DFT results

r2SCAN meta-GGA run on TaTi5Co2 (space group P-4m2) (remark: without LO-TO splitting) finished: ω_max(Γ) = 320 cm⁻¹
DFT (PBEsol) run on RbBeAs (space group P63/mmc) (remark: without LO-TO splitting) finished: ω_max(Γ) = 531 cm⁻¹